orthorhombic Sc<sub>3</sub>IrSi<sub>3</sub> (Pnma) was studied in HSE06, where its theoretical band gap equals 0.0 eV.
NbTaAl2 (Cmmm) was studied in WC, where its DOS within ~0.2 eV of E<sub>F</sub> equals 0.472 states/eV per atom and its mean Fermi speed equals 4.747 10⁵ m/s.
orthorhombic ScZr<sub>5</sub>Ru<sub>6</sub> (Cmmm) was studied in r2SCAN, where its unscreened Drude plasma energy equals 4.80 eV, its lowest bulk plasmon energy equals 11.57 eV, its total solar absorptance of an opaque surface equals 46 %, its T<sub>vis</sub> of a 10 nm film equals 23 %, its hyperbolic bandwidth equals 0.00 eV and its mean imaginary dielectric constant ε₂ due to interband transitions at wavelengths of 800 to 2500 nm equals 22.
monoclinic HgAt<sub>2</sub>O<sub>6</sub> (P2<sub>1</sub>) was studied in r2SCAN, where its mean Bader charge on mercury atoms equals 1.19 e, its mean Bader charge on astatine atoms equals 2.77 e and its mean Bader charge on oxygen atoms equals -1.12 e.
ReO3-type CaZrF<sub>6</sub> was studied in HSE06+BSE, where its electron–hole binding energy of the lowest direct excitonic state equals 3.725 eV, its first bright exciton energy E<sub>X</sub> equals 6.349 eV and its index of refraction n at a wavelength of 589 nm accounting for electron-hole attraction equals 1.464.
Within PBEsol, rhombohedral ErOF is found to have a volume per atom of 13 Å³ per atom.
TiSi<sub>2</sub>(001) [Cmcm] deposited on SrZn<sub>2</sub>As<sub>2</sub>(10-11) was studied in r²SCAN+rVV10 with HSE06 band edges (remark: this method failed a lab check: a barrier's change between two metals on one substrate), where its electron injection barrier equals 0.948 eV and its hole injection barrier equals 0.139 eV.
P63mc GaN(11-20) on I-42d CuBSe2(101) was studied in r²SCAN+rVV10, where its interfacial work of separation equals 1.17 J/m^2, its shortest interfacial contact distance equals 1.94 angstrom and its potential step due to the interface dipole equals -0.187 eV.
tetragonal CsMg<sub>4</sub>P<sub>2</sub>As (P4/mmm) was studied in SevenNet-0+D3(BJ) (machine-learned potential), where its volume per atom equals 25 Å³ per atom.
Rh2TiIn (I4/mmm) was studied in r2SCAN, where its 400–700 nm absorption cross section per volume of a sphere in water in the small-particle limit equals 9.0 μm²/μm³ and its 700–1350 nm absorption cross section per volume of a sphere in water in the small-particle limit equals 4.9 μm²/μm³.
BaY2NiO5 (Immm) was studied in Boltzmann equation in r²SCAN, where its fractional contribution of intermode tunnelling to κ<sub>ph</sub> at T = 300 K from the phonon Boltzmann equation in r2SCAN equals 13.81 % and its mean relative phonon linewidth at 300 K (r2SCAN) equals 4.3 %.
orthorhombic Ba<sub>2</sub>BeZrS<sub>5</sub> (Cmc2<sub>1</sub>) was studied in r²SCAN+rVV10, where its mean Bader charge on barium atoms equals 1.48 e, its mean Bader charge on beryllium atoms equals 1.67 e, its mean Bader charge on zirconium atoms equals 2.22 e and its mean Bader charge on sulfur atoms equals -1.37 e.
Ca2PI (R3m) was studied in PET-OMAD-S (machine-learned potential), where its lowest zone-centre optic mode frequency (negative when imaginary) equals 58.16 1/cm, its orientation-averaged phonon thermal conductivity at 300 K equals 1.947 W/mK, its lattice contribution to the thermal conductivity normal to the c axis at 300 K equals 2.337 W/mK, its c-axis κ<sub>lat</sub> at 300 K equals 1.168 W/mK and its orientation-averaged phonon thermal conductivity at 300 K for isotopically pure material equals 1.954 W/mK.
Within r2SCAN, Hf3ZrO8 (P-1) is found to have an rms displacement of O along one axis at 0 K of 5.2 pm, an rms displacement of O along one axis at 300 K of 7.0 pm, an rms displacement of Zr along one axis at 0 K of 3.0 pm, an rms displacement of Zr along one axis at 300 K of 5.2 pm, an rms displacement of Hf along one axis at 0 K of 2.6 pm and an rms displacement of Hf along one axis at 300 K of 5.1 pm.
Within r²SCAN+rVV10, AuNSr₃ (Pm3̄m) is found to have a CIELAB lightness of 51, an a* value of 7, a CIELAB b* of -4 and a C* of 8.
the interface between Ni(111) and KCl(001) was studied in r²SCAN+rVV10, where its equilibrium interface separation d<sub>eq</sub> equals 2.64 angstrom.
Within r²SCAN+rVV10 shifted to the HSE06 gap, tetragonal Ba<sub>13</sub>Sn<sub>8</sub>Si<sub>6</sub>P<sub>22</sub> (I-42m) is found to have a refractive index at 589 nm (E ⊥ c) of 3.88 and an index of refraction along c at a wavelength of 589 nm of 3.72.
triclinic C<sub>20</sub>H<sub>20</sub>Cl<sub>4</sub>CuN<sub>14</sub> (P-1) was studied in r²SCAN+rVV10, where its EFG V<sub>zz</sub> (Cu) equals -7.61 ×10²¹ V/m², its copper electric field gradient (EFG) asymmetry parameter equals 0.06, its size of the Cu NMR quadrupolar coupling C<sub>Q</sub> equals 40.5 MHz and its highest-frequency Cu NQR line equals 20.3 MHz.
Within r²SCAN+U+rVV10, monoclinic V<sub>3</sub>BrCl<sub>7</sub> (Cm) is found to have a nearest-neighbour bond length d(V–Cl) of 2.35 angstrom and a nearest-neighbour bond length d(V–Br) of 2.60 angstrom.
Within r²SCAN+rVV10, Fm-3m TiN(100) on P3121 BaZnO2(01-12) (remark: this method failed a lab check: work of separation) is found to have an interfacial work of separation of 1.27 J/m^2.
tetragonal Cs<sub>3</sub>Mg<sub>2</sub>Cl<sub>7</sub> (I4/mmm) was studied in r²SCAN+rVV10, where its ΔE(VB1–VB2) equals 0.00 eV.
orthorhombic SrGa<sub>4</sub>Se<sub>7</sub> (Pmn2<sub>1</sub>) was studied in G₀W₀@r²SCAN, before the exciton, where its theoretical QP gap E<sub>g</sub> (G₀W₀, no e–h interaction) equals 3.26 eV.
orthorhombic CoPdGe<sub>2</sub> (Pmc2<sub>1</sub>) was studied in r2SCAN, where its 4p-projected electron count per Ge site in the occupied bands equals 2.7 and its occupied Ge 4p band center relative to the Fermi level equals -3.86 eV.
rhombohedral Sr<sub>3</sub>Ni<sub>2</sub>O<sub>6</sub> (R-3c) was studied in r2SCAN, where its ρ equals 5.67 g/cc, its energy relative to competing phases equals 1 meV/atom and its energy of cohesion equals 5.09 eV atom⁻¹.
Within r2SCAN, monoclinic Au<sub>2</sub>Sb (C2/m) is found to have a K<sub>0</sub> of 95 GPa.
Within r2SCAN, the (311) surface of Ti7WCo16Si8 (Fm-3m) is found to have a surface energy γ of 2.9 J/m^2.
CuV8O20 (P-1) was studied in PBEsol+DMFT at 600 K, where its smaller of the magnetic-ion shares of the valence and conduction band edge states in DMFT, taken as 0 when no gap exists or a wide band sets it equals 0.00 %.
tetragonal SrPdAgGe<sub>2</sub> (I-4m2) was studied in r2SCAN, where its unscreened Drude plasma energy equals 5.41 eV, its unscreened plasma energy (minimum over polarisation directions) equals 4.82 eV, its lowest bulk plasmon energy equals 13.39 eV, its localised surface plasmon Q factor (−ε<sub>1</sub>/ε<sub>2</sub>) for 633 nm light equals 0.33, its total solar absorptance of an opaque surface equals 43 % and its T<sub>vis</sub> of a 10 nm film equals 50 %.
tetragonal WOCl<sub>4</sub> (I4) was studied in r²SCAN+D3 (remark: D3 may have made this false; the highest polar mode's), where its TO phonon frequency at Γ equals 826 1/cm.
tetragonal Na<sub>4</sub>RuO<sub>4</sub> (I4/m) was studied in r²SCAN+DMFT at 600 K, paramagnetic, where its largest instantaneous local magnetic moment along one axis from DMFT equals 2.11 μB, its largest screened local moment along one axis from paramagnetic DMFT equals 1.66 μB and its DMFT band gap in the paramagnetic phase equals 0.0 eV.
tetragonal La<sub>2</sub>Cu<sub>3</sub>Ga<sub>5</sub> (P-4m2) was studied in r2SCAN, where its unscreened Drude plasma energy equals 4.77 eV, its lowest bulk plasmon energy equals 13.54 eV, its total solar absorptance of an opaque surface equals 41 %, its T<sub>vis</sub> of a 10 nm film equals 25 %, its hyperbolic bandwidth equals 0.00 eV and its mean imaginary dielectric constant ε₂ due to interband transitions at wavelengths of 800 to 2500 nm equals 26.
Within r2SCAN, trigonal Cr<sub>6</sub>SnSi (P3) (remark: doubtful) is found to have a DOS within ~0.4 eV of E<sub>F</sub> of 0.773 states/eV per atom and a ΔE vs. Pm-3 order of -17.30 meV/atom.